Compound & Space group & Case & Theory & Lowest principal resistivity ρ_min at 300 K (phonon scattering only) [μΩ·cm] & Ratio of the largest to the smallest principal resistivity & Ziman resistivity ρ_e-ph at T = 77 K (r²SCAN plus SOC correction, if any) [μΩ·cm] & Relative increase in electron-phonon resistivity with temperature at 300 K in r²SCAN (spin-orbit correction included, if any) [% per K] & Drude relaxation time at 300 K (r2SCAN, with any spin-orbit correction) [fs] & ω_p (r2SCAN + SOC correction, if any) [eV] \\
\hline
tetragonal Sc2CuN & P4/nmm, #129 & spin-orbit: if heavy & r2SCAN meta-GGA & 14.67 & 30.56 & 1.85 & 0.438 & 19.1 & 3.44 \\